Computed values

At the r2SCAN level, HfPd₂P₂ [P-3m1, #164] shows a crystal density of 9.204 g/cm3, an avg. NN distance rNN of 2.435 angstrom, a lattice parameter along the a axis of 3.900 angstrom, a lattice parameter c of 6.209 angstrom and an average distance from the Hf site to its 6 nearest neighbors of 2.689 angstrom.
According to r2SCAN, Ta₃P amorphous alloy (remark: a learned potential made the glass) has a mass per unit volume of 14.101 g/cm3, an average atomic coordination of 11.917, an average distance between bonded atoms of 2.889 angstrom and a formation energy E_f of -0.373 eV per atom.
At the r²SCAN+rVV10 level, amorphous Ti69Nb19Bi12 oxide (remark: a learned potential made the glass) shows a volumetric mass density of 4.83 g/cm3.
At the r2SCAN level, amorphous Ti56Ni32Fe12 (remark: a learned potential made the glass) shows a volumetric mass density of 6.18 g/cm3.
At the r²SCAN+rVV10 level, Sr5Bi3O [I4/mcm] shows a crystal density of 6.03 g/cm3.
At the r2SCAN level, BaLa4Au4 [Immm] shows a crystal density of 8.66 g/cm3, an energy relative to competing phases of 46 meV atom⁻¹, a cohesive energy (E_coh) of 4.25 eV per atom and a density of states at the Fermi level of 0.85 per eV per atom.
According to r²SCAN+rVV10, a-SbS (remark: a learned potential made the glass) has a mass per unit volume of 4.469 g/cm3, an elastic modulus of 21.626 GPa, an average atomic coordination of 2.573, an average distance between bonded atoms of 2.577 angstrom and a formation energy E_f of -0.143 eV per atom.
At the r2SCAN level, Li2GeO3 [Imm2] shows a crystal density of 3.569 g/cm3, an avg. NN distance rNN of 1.802 angstrom, a lattice parameter along the a axis of 3.011 angstrom, a lattice parameter b of 9.452 angstrom, a lattice parameter c of 4.398 angstrom and an average distance from the Li site to its 3 nearest neighbors of 1.911 angstrom. Experimentally, Li2GeO3 (Cmc21) has a density of 3.53 g/cm³ (294 K).